First-principles data

Task: estimate the r2SCAN meta-GGA result for Y4RhGa12 (Im-3m).
Answer: Y 4d electron count per atom (filled states) 2.3, centroid of the occupied Y 4d PDOS (EF = 0) -2.63 eV, Rh 4d electron count per atom (filled states) 8.3, centroid of the occupied Rh 4d PDOS (EF = 0) -2.68 eV, Ga 4s electron count per atom (filled states) 1.1 and centroid of the occupied Ga 4s PDOS (EF = 0) -6.30 eV

Q: What does r²SCANh give for L12 ZrRh₃?
A: The isotropic shear modulus is 132 GPa, the Young's modulus (isotropic average) is 335 GPa, the orientation-averaged Poisson's ratio is 0.267, the c11 is 370 GPa, the c12 is 174 GPa and the c13 is 174 GPa.